DFT results

| formula | symmetry | functional | result |
|---|---|---|---|
| Co2Sn5 | C2/c | r2SCAN | mean atoms-in-molecules (AIM) basin volume for Co 14.9 Å3; mean atoms-in-molecules (AIM) basin volume for Sn 22.0 Å3 |
| Na2OsO5(O2) | P21, monoclinic | r2SCAN | mean atoms-in-molecules (AIM) basin volume for Na 9.0 Å3; mean atoms-in-molecules (AIM) basin volume for Os 10.9 Å3; mean atoms-in-molecules (AIM) basin volume for O 17.5 Å3 |
| Cr3FeIr12 | P4/mmm, tetragonal | r2SCAN | mean atoms-in-molecules (AIM) basin volume for Cr 8.7 Å3; mean atoms-in-molecules (AIM) basin volume for Fe 9.1 Å3; mean atoms-in-molecules (AIM) basin volume for Ir 15.4 Å3 |
| Co2MnAl | P4/mmm, tetragonal | r2SCAN | mean atoms-in-molecules (AIM) basin volume for Co 14.9 Å3; mean atoms-in-molecules (AIM) basin volume for Mn 10.5 Å3; mean atoms-in-molecules (AIM) basin volume for Al 5.1 Å3 |
| C32H30S2 | P-1, triclinic | r2SCAN+rVV10 | mean atoms-in-molecules (AIM) basin volume for C 10.9 Å3; mean atoms-in-molecules (AIM) basin volume for H 6.8 Å3; mean atoms-in-molecules (AIM) basin volume for S 24.9 Å3 |
| Ti4V3Ni5 | Amm2, orthorhombic | r2SCAN | mean atoms-in-molecules (AIM) basin volume for Ti 11.0 Å3; mean atoms-in-molecules (AIM) basin volume for V 12.8 Å3; mean atoms-in-molecules (AIM) basin volume for Ni 15.2 Å3 |
| CaIr6Ga12 | R-3m, rhombohedral | r2SCAN | mean atoms-in-molecules (AIM) basin volume for Ca 16.3 Å3; mean atoms-in-molecules (AIM) basin volume for Ir 22.2 Å3; mean atoms-in-molecules (AIM) basin volume for Ga 14.3 Å3 |
| sodium triphosphate | C2/c, monoclinic | r2SCAN | mean atoms-in-molecules (AIM) basin volume for Na 8.9 Å3; mean atoms-in-molecules (AIM) basin volume for P 2.9 Å3; mean atoms-in-molecules (AIM) basin volume for O 17.9 Å3 |
| PdAu2Bi | Pmmn | r2SCAN | mean atoms-in-molecules (AIM) basin volume for Pd 17.4 Å3; mean atoms-in-molecules (AIM) basin volume for Au 19.8 Å3; mean atoms-in-molecules (AIM) basin volume for Bi 22.3 Å3 |
| Ca5PuTe6 | C2/m, monoclinic | r2SCAN+rVV10 | mean atoms-in-molecules (AIM) basin volume for Ca 14.8 Å3; mean atoms-in-molecules (AIM) basin volume for Pu 24.6 Å3; mean atoms-in-molecules (AIM) basin volume for Te 47.7 Å3 |
| CaSn2P2 | P63/mmc, hexagonal | r2SCAN+rVV10 | mean atoms-in-molecules (AIM) basin volume for Ca 13.7 Å3; mean atoms-in-molecules (AIM) basin volume for Sn 35.5 Å3; mean atoms-in-molecules (AIM) basin volume for P 29.1 Å3 |
| Cu2ZnO4 | I41/a, tetragonal | r2SCAN | mean atoms-in-molecules (AIM) basin volume for Cu 8.0 Å3; mean atoms-in-molecules (AIM) basin volume for Zn 10.4 Å3; mean atoms-in-molecules (AIM) basin volume for O 11.2 Å3 |
| Pd2AuSn4 | R-3m | r2SCAN | mean atoms-in-molecules (AIM) basin volume for Pd 20.2 Å3; mean atoms-in-molecules (AIM) basin volume for Au 24.4 Å3; mean atoms-in-molecules (AIM) basin volume for Sn 22.3 Å3 |
| tricobalt tetraselenide | C2/m, monoclinic | r2SCAN | mean atoms-in-molecules (AIM) basin volume for Co 10.5 Å3; mean atoms-in-molecules (AIM) basin volume for Se 21.7 Å3 |
| Ba2SrPt | Cmmm, orthorhombic | r2SCAN+rVV10 | mean atoms-in-molecules (AIM) basin volume for Ba 46.6 Å3; mean atoms-in-molecules (AIM) basin volume for Sr 50.5 Å3; mean atoms-in-molecules (AIM) basin volume for Pt 50.0 Å3 |
| Li3PrBi2 | P-3m1, trigonal | r2SCAN | mean atoms-in-molecules (AIM) basin volume for Li 4.0 Å3; mean atoms-in-molecules (AIM) basin volume for Pr 24.1 Å3; mean atoms-in-molecules (AIM) basin volume for Bi 54.0 Å3 |
| RbLa(CO3)2 | C2/c, monoclinic | r2SCAN | mean atoms-in-molecules (AIM) basin volume for Rb 25.7 Å3; mean atoms-in-molecules (AIM) basin volume for La 18.5 Å3; mean atoms-in-molecules (AIM) basin volume for C 3.3 Å3; mean atoms-in-molecules (AIM) basin volume for O 16.5 Å3 |
| YCuGa5 | P4/mmm, tetragonal | r2SCAN | mean atoms-in-molecules (AIM) basin volume for Y 15.0 Å3; mean atoms-in-molecules (AIM) basin volume for Cu 14.2 Å3; mean atoms-in-molecules (AIM) basin volume for Ga 19.2 Å3 |
| RbMg4Tl5 | P4/mmm | r2SCAN | mean atoms-in-molecules (AIM) basin volume for Rb 28.2 Å3; mean atoms-in-molecules (AIM) basin volume for Mg 9.2 Å3; mean atoms-in-molecules (AIM) basin volume for Tl 40.4 Å3 |
| LaAuOS | P21, monoclinic | r2SCAN | mean atoms-in-molecules (AIM) basin volume for La 20.3 Å3; mean atoms-in-molecules (AIM) basin volume for Au 32.5 Å3; mean atoms-in-molecules (AIM) basin volume for O 14.8 Å3; mean atoms-in-molecules (AIM) basin volume for S 28.4 Å3 |
| Cr2RhIr5 | Amm2, orthorhombic | r2SCAN | mean atoms-in-molecules (AIM) basin volume for Cr 8.8 Å3; mean atoms-in-molecules (AIM) basin volume for Rh 13.7 Å3; mean atoms-in-molecules (AIM) basin volume for Ir 15.5 Å3 |
| NaLaP2Se6 | P-1, triclinic | r2SCAN+rVV10 | mean atoms-in-molecules (AIM) basin volume for Na 10.7 Å3; mean atoms-in-molecules (AIM) basin volume for La 21.8 Å3; mean atoms-in-molecules (AIM) basin volume for P 14.5 Å3; mean atoms-in-molecules (AIM) basin volume for Se 33.6 Å3 |
| HfNb8B12 | Immm, orthorhombic | r2SCAN | mean atoms-in-molecules (AIM) basin volume for Hf 10.9 Å3; mean atoms-in-molecules (AIM) basin volume for Nb 12.6 Å3; mean atoms-in-molecules (AIM) basin volume for B 9.2 Å3 |
| K3Np2PuSe6 | C2/m, monoclinic | r2SCAN+rVV10 | mean atoms-in-molecules (AIM) basin volume for K 21.5 Å3; mean atoms-in-molecules (AIM) basin volume for Np 22.4 Å3; mean atoms-in-molecules (AIM) basin volume for Pu 22.0 Å3; mean atoms-in-molecules (AIM) basin volume for Se 38.5 Å3 |
| LaCoAl | Pbcm, orthorhombic | r2SCAN | mean atoms-in-molecules (AIM) basin volume for La 23.6 Å3; mean atoms-in-molecules (AIM) basin volume for Co 22.6 Å3; mean atoms-in-molecules (AIM) basin volume for Al 13.8 Å3 |
| Zr4N3S | P63/mmc, hexagonal | r2SCAN | mean atoms-in-molecules (AIM) basin volume for Zr 12.2 Å3; mean atoms-in-molecules (AIM) basin volume for N 12.8 Å3; mean atoms-in-molecules (AIM) basin volume for S 20.2 Å3 |
| Ca2Ni2Rh3B4 | Fmmm | r2SCAN | mean atoms-in-molecules (AIM) basin volume for Ca 12.9 Å3; mean atoms-in-molecules (AIM) basin volume for Ni 12.9 Å3; mean atoms-in-molecules (AIM) basin volume for Rh 18.1 Å3; mean atoms-in-molecules (AIM) basin volume for B 9.3 Å3 |
| Li4Sm3Ge4 | Immm, orthorhombic | r2SCAN | mean atoms-in-molecules (AIM) basin volume for Li 3.5 Å3; mean atoms-in-molecules (AIM) basin volume for Sm 20.8 Å3; mean atoms-in-molecules (AIM) basin volume for Ge 34.8 Å3 |
| Fr2MgSn | Cmcm, orthorhombic | r2SCAN | mean atoms-in-molecules (AIM) basin volume for Fr 51.2 Å3; mean atoms-in-molecules (AIM) basin volume for Mg 20.8 Å3; mean atoms-in-molecules (AIM) basin volume for Sn 77.1 Å3 |
| Ti2Pd4Zn3 | C2/m, monoclinic | r2SCAN | mean atoms-in-molecules (AIM) basin volume for Ti 9.9 Å3; mean atoms-in-molecules (AIM) basin volume for Pd 18.0 Å3; mean atoms-in-molecules (AIM) basin volume for Zn 13.0 Å3 |
| C8H2O4Cl4 | P21/c, monoclinic | r2SCAN+rVV10 | mean atoms-in-molecules (AIM) basin volume for C 7.9 Å3; mean atoms-in-molecules (AIM) basin volume for H 1.4 Å3; mean atoms-in-molecules (AIM) basin volume for O 16.6 Å3; mean atoms-in-molecules (AIM) basin volume for Cl 27.4 Å3 |
| AgAu5Al2 | Immm | r2SCAN | mean atoms-in-molecules (AIM) basin volume for Ag 17.6 Å3; mean atoms-in-molecules (AIM) basin volume for Au 20.8 Å3; mean atoms-in-molecules (AIM) basin volume for Al 7.9 Å3 |